ordered HgS0.4Te0.6 (F222), Bi_Te (site 1 of 2), 1 in 9 / PET-OMAD-S+D3(BJ) (machine-learned potential) / energy of substitution: 0.98 eV
copper manganese sulfide (CuMn4S8) (F-43m) / r2SCAN meta-GGA / magnetic polarization J: 0.65 T / electron spin polarisation at ε_F: 91 %
hafnium niobium carbide (HfNbC2) (R-3m) / PBEsol+DMFT / highest long-lived on-site d-electron moment in the paramagnetic (PM) phase: 0.048 μ_B / maximum equal-time d-shell moment: 1.647 μ_B / m*/m_band: 1.040
intermetallic La2RhPd3Sn4 (P-4m2) / r2SCAN meta-GGA / total DOS at the Fermi energy calculated with SOC: 0.59 per eV per atom
ordered Cs0.5K0.5CdAs0.75P0.25 (Cm) / HISS / directionally averaged hole effective mass (harmonic mean): 0.136 m₀ / mixing energy relative to CsKCd2P2 and CsKCd2As2 in the P-3m1 structure: 2.272 meV per atom
magnesium iron tantalum oxide (Mg2FeTaO6) (R3), at 600 K / r2SCAN+U / a-axis lattice thermal conductivity of a single 100 nm grain: 2.9 W/(m·K) / intragranular κ_lat along the b axis (grain size 100 nm): 2.9 W/(m·K) / phonon thermal conductivity in the c direction inside one 100 nm grain: 2.7 W/(m·K)
beta-trisilicon tetranitride, O_i / r2SCAN with HSE06 band edges / no-phonon line energy for electron trapping by the defect in charge state -1: 3.18 eV / d_FC (electron capture, initial charge state -1): 1.62 eV / mean phonon energy ħω for electron capture at q = -1: 91 meV / Huang–Rhys factor (lower bound) for electron capture in the -1 charge state: 17.7 / classical electron capture barrier for charge state -1: 0.38 eV / photoluminescence peak energy for radiative recombination of a conduction-band electron with the defect in charge state -1: 1.56 eV
Ir4Zn3Sn (I4/mmm) / DFT-LDA / elastic stiffness coefficient c33: 353.1 GPa / elastic stiffness coefficient c44: 121.6 GPa / ν_VRH: 0.325 / polycrystalline P-wave velocity: 4.843 km s⁻¹ / shear sound speed (polycrystalline): 2.467 km s⁻¹ / Debye temperature from elastic constants: 342.4 K
MgTaF6 (C2/m) / r2SCAN meta-GGA / average tantalum spin moment with its induced spin polarisation included: 1 μ_B
K4IBrCl2F4 (Amm2), -3% biaxial strain in the (001) plane / GAM / ε_∞ (isotropic average): 2.561 / isotropically averaged refractive index n(λ → ∞): 1.600
intermetallic Sc2HfCo2 (C2/c) / r2SCAN meta-GGA / per-atom electron population of the occupied Sc(3d) states: 1.8 / centre of gravity of the occupied Sc 3d states with respect to the Fermi energy: -1.84 eV / per-atom electron population of the occupied Hf(5d) states: 3.3 / centre of gravity of the occupied Hf 5d states with respect to the Fermi energy: -2.04 eV / per-atom electron population of the occupied Co(3d) states: 7.9 / centre of gravity of the occupied Co 3d states with respect to the Fermi energy: -1.89 eV
BaV13O18 (P-1) / HSE06 hybrid DFT / maximum magnitude of the atomic-sphere moment μ(V): 1.87 μ_B
P-6m2 TaN(11-20) on P-3m1 Ti2O(0001) / r2SCAN+rVV10 / work of interfacial separation: 4.93 J/m² / minimum atom–atom distance between film and substrate: 2.27 angstrom / work function of TaN minus that of Ti2O: -0.16 eV
CaHfO3 (R-3c) / DFT (PBEsol) (remark: without LO-TO splitting) / highest phonon wavenumber at q = 0 (without LO–TO splitting): 815 cm-1
BaHg3Sb (I4mm) / r2SCAN+rVV10 / per-atom electron population of the occupied Ba(5p) states: 6.0 / centre of gravity of the occupied Ba 5p states with respect to the Fermi energy: -14.43 eV / per-atom electron population of the occupied Hg(5d) states: 10 / centre of gravity of the occupied Hg 5d states with respect to the Fermi energy: -7.67 eV / per-atom electron population of the occupied Sb(5s) states: 1.9 / centre of gravity of the occupied Sb 5s states with respect to the Fermi energy: -9.46 eV
tetragonal zirconium oxide, +1% biaxial strain in the (100) plane / r2SCAN meta-GGA / min. optical phonon freq. at Γ (imag. as negative): 59.03 cm-1 / average lattice thermal conductivity at 300 K: 4.572 W/(m·K) / phonon thermal conductivity perpendicular to the c-axis at 300 K: 5.119 W/(m·K) / κ_L,c(300 K): 3.479 W/(m·K) / average lattice thermal conductivity of the isotopically pure crystal at 300 K: 4.584 W/(m·K); vs lab value: unstrained ZrO2 (P42/nmc): thermal conductivity 2.3 W/(m K) (TZP ceramic); unstrained ZrO2 (tetragonal, P42/nmc): thermal conductivity 3 W/(m K) (ceramic, yttria-stabilised (Y-TZP))
intermetallic La2CoNi (Amm2) / r2SCAN meta-GGA / second-order elastic constant C11: 76.3 GPa / second-order elastic constant C12: 35.6 GPa / second-order elastic constant C13: 28.9 GPa / second-order elastic constant C22: 76.8 GPa / second-order elastic constant C23: 28.4 GPa / second-order elastic constant C33: 44.7 GPa
β-niobium(V) oxynitride(100) surface, O termination above Nb, from the bulk band edges / HSE06 hybrid DFT / E_vac − E_VBM: 7.78 eV
BaYbAsBr (R3m) / r2SCAN+rVV10 / total spin magnetization with SOC: 0.08 μB per formula unit
Cu2CdSiS4 (Pmn21) / AMSET without the carriers' screening of phonons (r2SCAN's bands fitted to HSE06's, with spin-orbit coupling) / p-type carrier mobility at 600 K computed with AMSET: 7 cm²/(V s) / peak thermoelectric power factor (PF) for holes calculated with AMSET at 600 K: 10.5 μW/(cm K²) / Seebeck coefficient calculated with AMSET at 600 K and a hole concentration of 10¹⁹ cm⁻³: 458 μV/K / maximum p-type thermoelectric figure of merit at 600 K (assumed κ_L): 0.40 / second-best-axis μ_p at 600 K computed with AMSET: 5 cm²/(V s) / intrinsic hole–polar-phonon scattering rate at 600 K: 179.3 per ps
AgCd2GaTe4 (Pmn21) / HSE06 hybrid DFT / atomic volume: 33.1 Å³/atom
BaLaPt8B2 (P6/mmm) / r2SCAN meta-GGA / second-order elastic constant C11: 255 GPa / second-order elastic constant C12: 140 GPa / second-order elastic constant C13: 121 GPa / second-order elastic constant C33: 304 GPa / second-order elastic constant C44: 53.7 GPa
SrGe2S5 (Fd-3m) / r2SCAN+rVV10 / d_NN(Ge–S): 2.14 angstrom / d_NN(Sr–S): 3.16 angstrom
CuSn(BO3)2 (P-1) / HSE06 hybrid DFT / maximum magnitude of the atomic-sphere moment μ(Cu): 0.80 μ_B
rubidium lanthanum terbium selenide (Rb3LaTb2Se6) (C2/m) / r2SCAN+rVV10 / m_h* along a: 0.62 m₀ / hole effective mass along b: 0.63 m₀ / hole effective mass perpendicular to the ab plane: 3.5 m₀
Cu2AgZn (Pmmn) / r2SCAN meta-GGA / ε_2^inter(3 eV): 4.9 / ε_2^inter(5 eV): 4.2
intermetallic Mg13In16 (I-43m) / r2SCAN meta-GGA / calculated energy gap: 0.00 eV
Na2CaMnAl2(PO4)2(OH)2F4 (P-1) / HSE06 hybrid DFT / calculated E_g^dir: 6.09 eV
nickel indium chromium selenide (NiInCr4Se8) (F-43m), at 300 K / r2SCAN meta-GGA / lattice contribution to the thermal conductivity: 8.4 W/(m·K) / lattice contribution to thermal conductivity in the isotopically pure limit: 8.6 W/(m·K) / lattice contribution to the thermal conductivity with 100 nm grains: 4.2 W/(m·K) / lattice thermal diffusivity: 4.6 mm²/s / isochoric heat capacity Cv: 1.83 MJ/(m³ K) / anharmonic phonon line width in % of frequency (heat-capacity-weighted average): 0.70
Ba2HfP2N6 (R-3m) / r2SCAN meta-GGA / ab-plane hole mass: 0.56 m₀ / hole effective mass along the c axis: 4.0 m₀
Ga3Al2N4P (R3m), +1% biaxial strain in the (10-10) plane / PET-OMAD-S (machine-learned potential) / min. optical phonon freq. at Γ (imag. as negative): 70.73 cm-1
ordered LaIn1.5Ga0.5 (Pmm2) / r2SCAN meta-GGA / EFG tensor eigenvalue V_zz for Ga: -1.48 ×10²¹ V/m² / Ga-site field-gradient asymmetry parameter: 0.63 / abs(C_Q) for Ga: 6.11 MHz / frequency of the uppermost Ga NQR line: 3.25 MHz